DFT results

monoclinic Y3LiNa2S6 (C2/m) was studied in PBEsol, where its volume per atom equals 21.3 A^3/atom.